Computed values

Within DFT-PBEsol, Rb5RhTeO2 [P4/mmm] is found to have a unit cell volume (9 atoms) of 296.9 Å³.
Cu3CoNi2P3 [Amm2] was studied in PET-MAD-S 1.6 (machine-learned potential), where its cell volume equals 206.4 Å³ and its number of formula units Z equals 2.
CsLaTi2O6 [C2/m] was studied in DFT-PBEsol, where its conventional cell volume (Z = 2) equals 343.5 Å³ and its volume per atom equals 17.17 Å³.
PtTe [R3m] was studied in DFT-r2SCAN, where its volume of the unit cell (hexagonal axes, 18 atoms) equals 406.5 Å³.